Calculated properties

[PET-MAD-S 1.6 (machine-learned potential)] BiTeF [P63mc]: lowest optical phonon at the zone centre (negative if imaginary) = 12.19 cm⁻¹
[hybrid DFT (HSE06)] C11b molybdenum digermanide, +1.6% uniaxial strain along [001]: lowest optical phonon at the zone centre (negative if imaginary) = 191.0 cm⁻¹
[DFT-PBEsol] FrKBr2 [R-3m]: lowest optical phonon at the zone centre (negative if imaginary) = 51.92 cm⁻¹, mean electronic relative permittivity = 2.734, long-wavelength refractive index (mean over directions) = 1.653, birefringence (extraordinary less ordinary index) = 0.013
[r2SCAN+D3(BJ)] RaSrPd2O6 [P3m1]: lowest optical phonon at the zone centre (negative if imaginary) = 22.77 cm⁻¹, mean electronic relative permittivity = 5.268, long-wavelength refractive index (mean over directions) = 2.295, birefringence (extraordinary less ordinary index) = 0.684
[DFT-PBEsol] Ba2 Nb2 O7 [C2/m], at 4 GPa: lowest optical phonon at the zone centre (negative if imaginary) = -65.33 cm⁻¹
[DFT-PBEsol] P1 Pd1 Zr1 [P6̄2m]: lowest optical phonon at the zone centre (negative if imaginary) = 115.0 cm⁻¹, resistivity from phonons at 300 K (in the basal plane) = 126.0 μΩ cm, resistivity from phonons at 300 K (along c) = 84.05 μΩ cm, electron-phonon coupling constant λ = 0.923, electrons' mean free path at 300 K = 1.797 nm
[DFT-PBEsol] Cs4 F5 In1 [I4]: lowest optical phonon at the zone centre (negative if imaginary) = -65.53 cm⁻¹, mean electronic relative permittivity = 2.829, long-wavelength refractive index (mean over directions) = 1.682, birefringence (extraordinary less ordinary index) = -0.008
[PET-MAD-S 1.6 (machine-learned potential)] VTaSiC3 [P3m1]: lowest optical phonon at the zone centre (negative if imaginary) = 125.5 cm⁻¹
[DFT-PBEsol] Al1 Cu2 Ni2 [I4/mmm], +2% biaxial strain in the (001) plane: lowest optical phonon at the zone centre (negative if imaginary) = 164.5 cm⁻¹
[PET-OMat-S (machine-learned potential)] Nb1 V5 [P3̄m1]: lowest optical phonon at the zone centre (negative if imaginary) = 141.8 cm⁻¹
[HISS] Cs1 O3 Rb1 Sn2 [R3̄m], -0.8% biaxial strain in the (10-10) plane: lowest optical phonon at the zone centre (negative if imaginary) = 49.30 cm⁻¹
[hybrid DFT (HSE06)] Cu1 Ga5 Y1 [P4/mmm]: lowest optical phonon at the zone centre (negative if imaginary) = 69.32 cm⁻¹
[DFT-PBEsol] B2 NiMn [Pm-3m], +4.5% uniaxial strain along [001]: lowest optical phonon at the zone centre (negative if imaginary) = 251.4 cm⁻¹
[rVV10] Ge5 S5 Sn1 Te1 [P3m1], -2.4% biaxial strain in the (0001) plane: lowest optical phonon at the zone centre (negative if imaginary) = 20.49 cm⁻¹
[DFT (r2SCAN)] Ag2 Cs1 Fr1 Te2 [P3̄m1]: lowest optical phonon at the zone centre (negative if imaginary) = 34.28 cm⁻¹
[PET-OMat-S (machine-learned potential)] ordered InP₀.₈As₀.₂ [I4̄]: lowest optical phonon at the zone centre (negative if imaginary) = 68.44 cm⁻¹, mean lattice thermal conductivity at 300 K = 37.47 W/(m K), lattice thermal conductivity across the c axis at 300 K = 38.26 W/(m K), lattice thermal conductivity along the c axis at 300 K = 35.89 W/(m K), mean lattice thermal conductivity at 300 K with a single isotope of each element = 37.61 W/(m K)
[hybrid DFT (HSE06)] Au3 Ga1 La2 [Pmm2], on the lattice of Sr2Au3Ga: lowest optical phonon at the zone centre (negative if imaginary) = 44.31 cm⁻¹
[DFT (r2SCAN)] ReFe4 [I4/mmm]: lowest optical phonon at the zone centre (negative if imaginary) = 136.2 cm⁻¹
[DFT (r2SCAN)] Cu1 Rh2 Ti3 [Cmmm]: lowest optical phonon at the zone centre (negative if imaginary) = -73.80 cm⁻¹
[DFT (r2SCAN)] Al2 In3 S6 Sb1 [C2/m]: lowest optical phonon at the zone centre (negative if imaginary) = -49.03 cm⁻¹
[PET-MAD-S 1.6 (machine-learned potential)] N2 Si1 Sr1 [I4̄2d]: lowest optical phonon at the zone centre (negative if imaginary) = 138.9 cm⁻¹
[DFT (r2SCAN)] Mg2BiS [R-3m]: lowest optical phonon at the zone centre (negative if imaginary) = 92.47 cm⁻¹
[DFT (r2SCAN)] As2 Cd2 K1 Rb1 [P3̄m1]: lowest optical phonon at the zone centre (negative if imaginary) = 40.04 cm⁻¹
[PET-MAD-S 1.6 (machine-learned potential)] Nb2Ni3RhAl6 [I4mm], at 20 GPa: lowest optical phonon at the zone centre (negative if imaginary) = 146.8 cm⁻¹